Formula	Space group	Method	Remark	Magnetic moment [μB/formula unit]
CrTlSe2O8	C2/m	r2SCAN	another spin order may be lower	3.0
NiMn2S4 (nickel manganese sulfide)	Fd-3m	WC	-	5.06
Sc3AlO6 (scandium aluminum oxide)	R-3	r2SCAN	-	0.00
MnNaIO6	P312	r2SCAN+U	the magnetic order is undecided	3.00
perovskite FeYO3	-	r2SCAN+D4	in its own antiferromagnetic order	0.00
WTiSi2O8	Imm2	HSE06	-	0.00
MnSr2P2O8	C2/m	r2SCAN	-	0.00
Ba2MnCoO6 (barium manganese cobalt oxide)	P-3m1	r2SCAN	another spin order may be lower	4.0
SrLaFe2O6 (strontium lanthanum iron oxide)	Fm-3m	r2SCAN+SOC	another spin order may be lower	8.18
FePd intermetallic	R-3m	LDA	-	3.19
CeSi (cerium silicide)	Pnma	HSE06	-	1.5
MoCr2Si6 (molybdenum chromium silicide)	C222	r2SCAN	-	0.00